Q: What does DFT (r2SCAN) give for copper pyroarsenate (space group C2/m, no. 12)?
A: The second-order elastic constant C<sub>11</sub> is 76.1 GPa, the second-order elastic constant C<sub>12</sub> is 42.8 GPa, the second-order elastic constant C<sub>13</sub> is 63.8 GPa, the second-order elastic constant C<sub>22</sub> is 230 GPa, the second-order elastic constant C<sub>23</sub> is 122 GPa and the second-order elastic constant C<sub>33</sub> is 203 GPa.

Task: estimate the r2SCAN+rVV10 result for La<sub>6</sub>As<sub>2</sub>TeS<sub>3</sub> (space group C2/m, no. 12).
Answer: second-order elastic constant C<sub>11</sub> 173 GPa, second-order elastic constant C<sub>12</sub> 25.6 GPa, second-order elastic constant C<sub>13</sub> 29.9 GPa, second-order elastic constant C<sub>22</sub> 130 GPa, second-order elastic constant C<sub>23</sub> 73.3 GPa and second-order elastic constant C<sub>33</sub> 124 GPa